Computed values

| Formula | Space group | Case | experiment | Functional | Result |
|---|---|---|---|---|---|
| NaBrF2 | P63/mmc, No. 194 | at 16 GPa | - | PET-OMAD-S (machine-learned potential) | cell volume per atom 13.4 Å3/atom |
| NaScTe2 | R-3m, No. 166 | - | - | r²SCAN+rVV10 | B_0 37 GPa |
| Ruddlesden–Popper NaLaTiO4 | - | negative charge carriers (e⁻) | - | HSE06+SOC | Seebeck coefficient α for a doping density of 1e+18/cm³ at 600 K -622 uV/K; Seebeck coefficient α for a doping density of 1e+19/cm³ at 600 K -424 uV/K; Seebeck coefficient α for a doping density of 1e+20/cm³ at 600 K -226 uV/K; Seebeck coefficient α for a doping density of 1e+21/cm³ at 600 K -54 uV/K |
| YRh2P2 | P4/nmm, No. 129 | - | - | r2SCAN meta-GGA | Re(ε) at 633 nm 2.2; absorptive part ε_2 of the complex permittivity for 633 nm light 17 |
| SrRh2O4 | Pnma, No. 62 | - | - | r²SCAN shifted to the HSE06 gap | calculated absorption onset relative to the band gap 0.40 eV; photon energy at which the direct absorption coefficient reaches 10 μm⁻¹ 3.19 eV; optical absorption coefficient for vertical transitions at a wavelength of 589 nm 0.00 per μm; maximum theoretical PV efficiency for a 0.5-micrometer-thick absorber (direct absorption only) 7.3 % |
| BaGe4O9 | P321, No. 150 | - | - | r2SCAN meta-GGA | wavenumber of the most intense infrared band 559 cm⁻¹; IR intensity of the most intense mode 1473 km/mol; ΣI_IR 8813 km/mol; frequency of the highest polar LO mode 901 cm⁻¹ |
| antiferrodistortive SrTiO3 | - | shear strain of +1.2% between the [110] and [001] directions | - | r2SCAN meta-GGA | minimum optical phonon frequency ω_min at the Γ point (imaginary modes negative) -91.58 cm⁻¹ |
| AlReO4 | Cmmm, No. 65 | - | - | r2SCAN meta-GGA | width of the hyperbolic energy window 0.51 eV; chroma C* 14; lightness L* 48; CIELAB a* 6; b* -13; lowest principal plasma energy 0.92 eV |
| Cd4HgS3Te2 | R3m, No. 160 | shear strain of +4.5% between the [11-20] and [1-100] directions | - | HSE06 hybrid DFT | energy relative to the unstrained structure 3.872 meV per atom; shear stress τ 0.912 GPa |
| zinc-blende InAs | - | - | thermal conductivity = 26 W/(m K) (zincblende, 298 K) | Boltzmann equation in r²SCAN+rVV10 | off-diagonal share of the lattice thermal conductivity at room temperature from r2SCAN Boltzmann transport 0.85 %; ratio of largest to smallest principal lattice thermal conductivity at room temperature from the phonon Boltzmann equation at the r²SCAN level 1.00; κ_lat along the lowest-conductivity axis (T = 300 K, BTE, r²SCAN) 26.81 W/(m·K); r2SCAN BTE mode-averaged phonon linewidth normalized by frequency at room temperature 0.96 %; isotropically averaged lattice contribution to the thermal conductivity at room temperature (vdW-corrected r2SCAN) 26.8 W/(m·K) |
| Co3Sn4(510) slab | C2/m, No. 12 | - | - | r2SCAN meta-GGA | workfunction 4.41 eV |
| Al2GaP3 | R3, No. 146 | - | - | r2SCAN meta-GGA | minimum optical phonon frequency ω_min at the Γ point (imaginary modes negative) 99.47 cm⁻¹; average high-frequency dielectric constant 7.992; mean long-wavelength refractive index 2.827; extraordinary minus ordinary refractive index 0.053 |
| Rb2PtC2 | P4122, No. 91 | - | - | r2SCAN meta-GGA | B_0 43 GPa |
| Ti4CAs2 | Pbam, No. 55 | - | - | r2SCAN meta-GGA | electric field gradient (EFG) V_zz at carbon nuclei -1.37 ×10²¹ V/m²; EFG asymmetry (C) 0.21; electric field gradient (EFG) V_zz at arsenic nuclei 6.10 ×10²¹ V/m²; EFG asymmetry (As) 0.09; As quadrupolar coupling magnitude 45.9 MHz; frequency of the uppermost As NQR line 23.0 MHz |
| Pd3Au2In4 | C2/m, No. 12 | - | - | r2SCAN meta-GGA | plasma energy ħω_p 5.77 eV; RMS Fermi velocity 9.16 ×10⁵ m/s; resistivity–mean free path product (ρλ) 14.4 ×10⁻¹⁶ Ω m²; minimum unscreened plasma frequency 4.85 eV; maximum Drude plasma frequency 6.59 eV; resistivity scaling figure of merit ρλ for the best axis 12.4 ×10⁻¹⁶ Ω m² |
| Ga3AlAs2Sb2 | R3m, No. 160 | under uniaxial strain of +2% in the [1-100] direction | - | GAM | minimum optical phonon frequency ω_min at the Γ point (imaginary modes negative) 42.63 cm⁻¹ |